Simulation summary

Q: What does r2SCAN+rVV10 give for Ba6Bi2AsSe (space group P21/c, monoclinic)?
A: The calculated bandgap energy is 0.00 eV.

Task: estimate the r2SCAN meta-GGA result for Ba2P2O7 (space group Pnma, orthorhombic) (600 K).
Answer: force from third-order IFCs as % of that from second-order IFCs at classical thermal displacements 20, percentage share of four-phonon interactions in the scattering of heat-conducting phonons 21 and percentage of κ_lat carried by phonon coherences 40

Q: What does r2SCAN meta-GGA give for AgAlS2 (space group P3m1, trigonal)?
A: The calculated band gap of the nonpolar reference structure is 2.15 eV.

Q: What does r2SCAN meta-GGA give for ZrMn2Ni9 (space group P4/mmm, tetragonal)?
A: The G is 90.3 GPa, the Young's modulus E is 233 GPa, the Poisson's ratio ν is 0.29, the density is 8.57 g/cm^3, the hydrostatic bulk modulus is 182 GPa and the Ranganathan–Ostoja-Starzewski anisotropy index is 0.63.

Task: estimate the HSE06 + spin-orbit coupling result for electron transport in SrGeOSe2 (space group P212121, orthorhombic).
Answer: highest power factor normalised by the relaxation time at 300 K with a Seebeck coefficient of magnitude no less than 100 microvolts per K 2.2 ×10¹⁰ W/(m K² s) and highest power factor normalised by the relaxation time at 600 K with a Seebeck coefficient of magnitude no less than 100 microvolts per K 5.6 ×10¹⁰ W/(m K² s)

Q: What does phonons alone in r2SCAN, at 300 K give for MgHf4N5 (space group C2/m, monoclinic)?
A: The electron mean free path λ at 300 K (r2SCAN) is 5.0 nm.

Task: estimate the r2SCAN+U+rVV10 result for Rb3W2Cl9 (space group P63/mmc, hexagonal).
Answer: magnetization M 0.00 μB/atom

Task: estimate the r2SCAN meta-GGA result for Na3LuBr6 (space group R3, rhombohedral).
Answer: lowest optical phonon frequency at Γ (imaginary shown as negative) 49.84 cm-1

Task: estimate the r2SCAN+DMFT at 600 K with a fixed double counting result for Fe3Zn (space group Fm-3m) (double counting: fixed, bands: r2scan, kelvin: 600).
Answer: relative DMFT spectral weight of the magnetic ions at the poorer gap edge (taken as 0 for no gap or a gap set by a wide band) 0.00 % and mean persistent Fe moment (DMFT) 1.44 μ_B

Q: What does r2SCAN meta-GGA give for a (11-3) slab of Ba8Mn8O21 (space group C2, monoclinic) (remark: may be polar)?
A: The E_surf is 1.09 J m⁻².

Q: What does G0W0@r2SCAN, with the vacuum from r2SCAN give for the (010) surface of Bi2Al4O9 (space group Pbam) (remark: about 0.3 eV less on a face of like energy)?
A: The G0W0 ionization potential of the most stable surface is 7.11 eV and the E_vac − E_CBM (G0W0, most stable face) is 2.23 eV.

Q: What does r2SCAN+D4 give for In3AlP4 (space group I-42m, tetragonal)?
A: The static relative permittivity is 11.6.